Within r2SCAN meta-GGA, Ba1 Ir1 O6 Sb1 (No. 149) is found to have a Néel temperature of 52 K, a T_MF of 69 K, a Curie-Weiss temperature θ_CW of 40 K, an energy span of the magnon dispersion of 25 meV, a maximum magnon velocity of 4.5 km/s and a lowest magnon velocity of 3.2 km/s.
Within r2SCAN+U+rVV10, Cl6 Cs1 Tl1 W1 (No. 149) is found to have a Néel temperature of 3.5 K, a T_MF of 4.6 K, a Curie-Weiss temperature θ_CW of 2.1 K, an energy span of the magnon dispersion of 1.6 meV, a maximum magnon velocity of 0.44 km/s and a lowest magnon velocity of 0.32 km/s.